{"compound": "orthorhombic MgCd2Se3", "space_group": "Imm2, No. 44", "method": "r²SCAN+rVV10", "total magnetic moment [μB per formula unit]": 0.00}
{"compound": "monoclinic ScWO4", "space_group": "C2/m, No. 12", "method": "DFT (r2SCAN)", "total spin moment [μB per formula unit]": 0.00}
{"compound": "paramontroseite VO2", "space_group": "Pnma, No. 62", "method": "DFT (r2SCAN)", "total magnetization [μB per formula unit]": 1.00}
{"compound": "rhombohedral Ta3Hg2C2", "space_group": "R-3m, No. 166", "method": "DFT (r2SCAN)", "magnetic moment [μB per formula unit]": 0.00}
{"compound": "rhombohedral NaNiAl4As2", "space_group": "R-3m, No. 166", "method": "DFT (r2SCAN)", "total magnetization [μB per formula unit]": 0.00}
{"compound": "rhombohedral HNiOCl", "space_group": "R3m, No. 160", "method": "TASK", "remark": "other calculations of this phase find no net moment", "total magnetic moment [μB/formula unit]": 2.0}
{"compound": "monoclinic K2EuSiSe5", "space_group": "P21/c, No. 14", "method": "LAK", "total spin moment per formula unit [μB]": 7.00}
{"compound": "Zr3Mo3As2P", "space_group": "P-62m", "method": "DFT-PBE", "total spin moment [μB per formula unit]": 0.00}
{"compound": "tetragonal TiCo2Pt", "space_group": "P4/mmm, No. 123", "method": "PBEsol+SOC", "magnetic moment [μB/formula unit]": 1.74}
{"compound": "monoclinic K4Ac7Cl25", "space_group": "Pm, No. 6", "method": "HSEsol", "magnetic moment per formula unit [μB]": 0.00}
{"compound": "orthorhombic CaPd3Cu2As3", "space_group": "Cmcm, No. 63", "method": "r²SCAN+rVV10", "total magnetic moment per formula unit [μB]": 0.00}
{"compound": "rhombohedral Ba8PdTa16O24(PO3)(PO4)15", "space_group": "R3, No. 146", "method": "DFT (r2SCAN)", "total magnetic moment per formula unit [μB]": 0.00}
{"compound": "tetragonal Bi2PoO4Cl2", "space_group": "I4/mmm, No. 139", "method": "r²SCAN+rVV10", "total magnetic moment [μB/formula unit]": 0.00}
{"compound": "Ag2PbO2", "space_group": "C2/c", "method": "DFT (r2SCAN)", "magnetic moment [μB per formula unit]": 0.00}
{"compound": "hexagonal FeNiAs", "space_group": "P-62m, No. 189", "method": "PBEsol+SOC", "remark": "not the ground state", "net magnetic moment [μB/formula unit]": 1.35}
{"compound": "tetragonal MoFe2AuN", "space_group": "P4/mmm, No. 123", "method": "PBEsol+SOC", "remark": "another spin order may be lower", "magnetic moment per formula unit [μB]": 4.86}